Within r²SCAN, Cu2Zn8Ga (C2/m) is found to have a distance to the convex hull of 121 meV atom⁻¹, a cohesive energy of 1.98 eV per atom, an electronic DOS g(E_F) of 0.19 per eV per atom, a Sommerfeld parameter γ from the bare DOS at E_F of 5.1 mJ/(mol K²) and a mass density of 7.40 g/cm3. Nb3TiC2Ge2 (P3m1) was studied in PBEsol+DMFT, where its electronic specific-heat coefficient γ equals 11.888 mJ/(mol K²). CoNi12Ag3 (P4/mmm) was studied in PBEsol+DMFT, where its electronic specific-heat coefficient γ equals 312.2 mJ/(mol K²). ZnFeF5·2H2O (Imma) was studied in r2SCAN+U, where its lattice vibrational entropy at 50 K equals 18 J/(mol K), its lattice vibrational entropy at 100 K equals 68 J/(mol K), its lattice vibrational entropy at 200 K equals 166 J/(mol K), its lattice vibrational entropy at 298 K equals 247 J/(mol K), its lattice vibrational entropy at 600 K equals 419 J/(mol K) and its lattice vibrational entropy at 1000 K equals 559 J/(mol K). Within PBEsol+DMFT, ScCoBN(100) surface (P4/nmm) (6.6 Å thick) is found to have an electronic specific-heat coefficient γ of 4.668 mJ/(mol K²). HfMoSi (Pnma) was studied in r²SCAN, where its volume V at T = 300 K equals 16.56 Å^3/atom, its ρ(300 K) equals 10.11 g/cm3, its B_static equals 196 GPa, its bulk modulus of elasticity at 0 K equals 194 GPa, its bulk modulus of elasticity at 300 K equals 191 GPa and its isobaric heat capacity at 300 K equals 68.1 J/(mol K). Within r²SCAN, Sr3Pt4Si4 (Immm) is found to have a distance to the convex hull of 81 meV atom⁻¹, a cohesive energy of 5.22 eV per atom, an electronic DOS g(E_F) of 0.40 per eV per atom, a Sommerfeld parameter γ from the bare DOS at E_F of 10.3 mJ/(mol K²), a mass density of 8.42 g/cm3 and a formation energy with SOC of -0.952 eV per atom. Ti2WGa2 (P4/mbm) was studied in PBEsol+DMFT, where its electronic specific-heat coefficient γ equals 7.970 mJ/(mol K²). Within r²SCAN, LiNdTiO4 (P4/nmm) is found to have a lattice vibrational entropy at 50 K of 7.0 J/(mol K), a lattice vibrational entropy at 100 K of 29.4 J/(mol K), a lattice vibrational entropy at 200 K of 82.6 J/(mol K), a lattice vibrational entropy at 298 K of 130.9 J/(mol K), a lattice vibrational entropy at 600 K of 235.2 J/(mol K) and a lattice vibrational entropy at 1000 K of 320.6 J/(mol K). Within PET-OMAD-S (machine-learned potential), TiMo (Cmmm) is found to have a lowest Γ-point phonon frequency excluding acoustic modes (imaginary reported as negative) of 175.2 1/cm, an α_V/3 (300 K) of 7.428 10⁻⁶/K, a Grüneisen γ(300 K) of 1.500, an isobaric heat capacity at 300 K of 47.06 J/(mol K) and a S(298.15 K) of 60.54 J/(mol K). Within r²SCAN, Rh5Zn6Ga (Immm) is found to have a distance to the convex hull of 73 meV atom⁻¹, a cohesive energy of 3.68 eV per atom, an electronic DOS g(E_F) of 0.23 per eV per atom, a Sommerfeld parameter γ from the bare DOS at E_F of 6.5 mJ/(mol K²) and a mass density of 10 g/cm3. Sc3ZrPd2 (P4/mmm) was studied in PBEsol+DMFT, where its electronic specific-heat coefficient γ equals 15.606 mJ/(mol K²). Within GGA-PBEsol, TiAgAl2 (P4/mmm) is found to have a lowest Γ-point phonon frequency excluding acoustic modes (imaginary reported as negative) of 97.92 1/cm, an α_V/3 (300 K) of 12.57 10⁻⁶/K, a Grüneisen γ(300 K) of 1.819, an isobaric heat capacity at 300 K of 94.72 J/(mol K) and a S(298.15 K) of 117.68 J/(mol K). CaVOSe2 (C2/m) was studied in r²SCAN, where its lattice vibrational entropy at 50 K equals 13.0 J/(mol K), its lattice vibrational entropy at 100 K equals 47.5 J/(mol K), its lattice vibrational entropy at 200 K equals 108.0 J/(mol K), its lattice vibrational entropy at 298 K equals 150.5 J/(mol K), its lattice vibrational entropy at 600 K equals 233.0 J/(mol K) and its lattice vibrational entropy at 1000 K equals 295.5 J/(mol K). BaCaSi (Pnma) was studied in PET-OMAD-S (machine-learned potential), where its lowest Γ-point phonon frequency excluding acoustic modes (imaginary reported as negative) equals 52.92 1/cm, its α_V/3 (300 K) equals 16.17 10⁻⁶/K, its Grüneisen γ(300 K) equals 1.215, its isobaric heat capacity at 300 K equals 73.17 J/(mol K) and its S(298.15 K) equals 119.04 J/(mol K). CaCu2Ga5 (Immm) was studied in r²SCAN, where its distance to the convex hull equals 33 meV atom⁻¹, its cohesive energy equals 3.29 eV per atom, its electronic DOS g(E_F) equals 0.25 per eV per atom, its Sommerfeld parameter γ from the bare DOS at E_F equals 4.72 mJ/(mol K²) and its mass density equals 6.29 g/cm3. Within r2SCAN+U, CeNb2VO8 (Cmmm) is found to have a distance to the convex hull of 148 meV atom⁻¹, an electronic DOS g(E_F) of 0.54 per eV per atom, a Sommerfeld parameter γ from the bare DOS at E_F of 15.4 mJ/(mol K²) and a mass density of 5.58 g/cm3. Pb(IO3)2 (Pbcn) was studied in r2SCAN+rVV10, where its lattice vibrational entropy at 50 K equals 30.6 J/(mol K), its lattice vibrational entropy at 100 K equals 81.9 J/(mol K), its lattice vibrational entropy at 200 K equals 168.3 J/(mol K), its lattice vibrational entropy at 298 K equals 234.9 J/(mol K), its lattice vibrational entropy at 600 K equals 371.7 J/(mol K) and its lattice vibrational entropy at 1000 K equals 481.5 J/(mol K). In experiments on Pb(IO3)2 (phase not stated), the standard entropy is 74.8 cal/(mol K) (298 K). Within r²SCAN, LaAu3 (P63/mmc) is found to have a distance to the convex hull of 36 meV atom⁻¹, a cohesive energy of 4.29 eV per atom, an electronic DOS g(E_F) of 0.36 per eV per atom, a Sommerfeld parameter γ from the bare DOS at E_F of 3.40 mJ/(mol K²), a mass density of 13.35 g/cm3 and a formation energy with SOC of -0.727 eV per atom. Within r2SCAN+U, KFeCl3 (Pnma) is found to have a constant-volume heat capacity at 50 K of 42.0 J/(mol K), a constant-volume heat capacity at 100 K of 85.5 J/(mol K), a constant-volume heat capacity at 200 K of 112.0 J/(mol K), a constant-volume heat capacity at 298 K of 118.5 J/(mol K), a constant-volume heat capacity at 600 K of 123.0 J/(mol K) and a constant-volume heat capacity at 1000 K of 124.0 J/(mol K). Within r²SCAN, Dy5Ge3B (P63/mcm) is found to have a distance to the convex hull of 152 meV atom⁻¹, an electronic DOS g(E_F) of 0.76 per eV per atom, a Sommerfeld parameter γ from the bare DOS at E_F of 16.20 mJ/(mol K²) and a mass density of 8.50 g/cm3. MgCdZn2Te4 (I-42m) was studied in r2SCAN+rVV10, where its constant-volume heat capacity at 50 K equals 87.2 J/(mol K), its constant-volume heat capacity at 100 K equals 147.2 J/(mol K), its constant-volume heat capacity at 200 K equals 182.4 J/(mol K), its constant-volume heat capacity at 298 K equals 191.2 J/(mol K), its constant-volume heat capacity at 600 K equals 197.6 J/(mol K) and its constant-volume heat capacity at 1000 K equals 199.2 J/(mol K). Within r2SCAN+rVV10, Y2SbS (R-3m) is found to have a distance to the convex hull of 49 meV atom⁻¹, a cohesive energy of 5.45 eV per atom, an electronic DOS g(E_F) of 0.39 per eV per atom, a Sommerfeld parameter γ from the bare DOS at E_F of 3.68 mJ/(mol K²), a mass density of 5.50 g/cm3 and a formation energy with SOC of -1.809 eV per atom. Within r²SCAN, Ba2MgIr4Si4 (Cmcm) is found to have a distance to the convex hull of 15 meV atom⁻¹, a cohesive energy of 5.68 eV per atom, an electronic DOS g(E_F) of 0.44 per eV per atom, a Sommerfeld parameter γ from the bare DOS at E_F of 11.3 mJ/(mol K²), a mass density of 8.98 g/cm3 and a formation energy with SOC of -0.856 eV per atom.